Simulation summary

According to DFT (r2SCAN), CdHfO3 (space group Cmcm) has a conventional cell volume of 245.1 Å³ and a number of formula units Z of 4.
According to PET-OMat-S (machine-learned potential), delta-AuSn has a conventional cell volume of 95.45 Å³ and a number of formula units Z of 2.
According to PET-OMat-S (machine-learned potential), LaYPd$_2$ (space group #225) has a conventional cell volume of 376.4 Å³ and a number of atoms in the cell of 16.
According to PET-MAD-S 1.6 (machine-learned potential), Co$_2$HfSi$_2$ (space group #139) has a conventional cell volume of 130.7 Å³ and a number of formula units Z of 2.